| formula | space group | case | functional | N(E) within ~0.4 eV of EF [states/eV per atom] |
|---|---|---|---|---|
| In3Ga3PSb5 | Pmm2 | - | LDA (VWN) | 0.404 |
| Nb3CN2 | Cmc21 | - | GGA-PBEsol | 0.343 |
| Au5Cu3 | Cmmm | neutral vacant Cu site (Vac_{Cu}) (next to 10 Au and 2 Cu), 32-atom supercell | HSE | 0.229 |
| YHfZn6 | P-6m2 | - | GGA-PBEsol | 0.419 |